Calculations on IrSbTe (P213, No. 198) with DFT-r2SCAN yield a DOS effective mass of electrons m_de of 0.89 mₑ, a smallest principal electron effective mass from r2SCAN of 0.93 mₑ, a r2SCAN electron effective mass along the heaviest direction of 0.93 mₑ, a splitting between the lowest and next conduction bands at the conduction band minimum of 0.38 eV, a m*_DOS,h of 1.87 mₑ and a hole effective mass in the lightest direction of 0.33 mₑ.
Calculations on CsAgPdCl6 (F-43m, No. 216) with DFT-r2SCAN yield a DOS effective mass of electrons m_de of 0.873 mₑ, an electron effective mass in the lightest direction of 0.374 mₑ, a maximum directional electron effective mass of 0.374 mₑ, a splitting between the lowest and next conduction bands at the conduction band minimum of 2.03 eV, a m*_DOS,h of 5.373 mₑ and a hole effective mass in the lightest direction of 0.587 mₑ.
With r2SCAN+rVV10, we obtain for rock-salt barium monoselenide a DOS effective mass of electrons m_de of 1.03 mₑ, an electron effective mass in the lightest direction of 0.42 mₑ, a maximum directional electron effective mass of 0.42 mₑ, a splitting between the lowest and next conduction bands at the conduction band minimum of 3.77 eV, a m*_DOS,h of 2.26 mₑ and a hole effective mass in the lightest direction of 0.78 mₑ.
Calculations on SbBr3 (R3c) with r2SCAN+D3 yield a DOS effective mass of electrons m_de of 3.433 mₑ, an electron effective mass in the lightest direction of 0.732 mₑ, a maximum directional electron effective mass of 0.925 mₑ, a splitting between the lowest and next conduction bands at the conduction band minimum of 0.56 eV, a m*_DOS,h of 0.582 mₑ and a hole effective mass in the lightest direction of 0.607 mₑ.